We ran r2SCAN+rVV10 on the (100) face of tetragonal CdSb<sub>2</sub> (space group I4<sub>1</sub>22) (a half-occupied layer of Cd termination above Sb, from the bulk band edges) and found that its conduction band minimum below the vacuum level is 4.46 eV.
We ran r2SCAN+U on monoclinic CrNiO<sub>8</sub>P<sub>2</sub> (space group P2<sub>1</sub>/m) and found that its B/G is 0.98, its longitudinal sound velocity v<sub>L</sub> is 5.96 km/s, its shear wave velocity is 3.92 km/s, its average elastic wave velocity v<sub>m</sub> is 4.30 km/s, its characteristic Debye temperature Θ is 576 K and its minimum lattice thermal conductivity is 1.6 W m-1 K-1.